[DFT (r2SCAN)] Sc2VAl3 [R-3m]: maximum sphere-projected spin moment = 2.13 μB
[r²SCAN+rVV10] Co₂MnTe₃ [No. 11]: maximum sphere-projected spin moment = 3.89 μB
[DFT (r2SCAN)] Gd₃InO₆ [No. 36]: maximum sphere-projected spin moment = 6.87 μB, average spin splitting in the highest 1 eV of occupied states = 0.015 eV, avg. spin splitting (CBM to CBM + 1 eV) = 0.004 eV, ΔE (lowest non-altermagnetic order minus lowest altermagnetic order) = 0.1 meV per magnetic atom
[DFT (r2SCAN)] Fe₂Rh₃ [No. 164]: maximum sphere-projected spin moment = 3.30 μB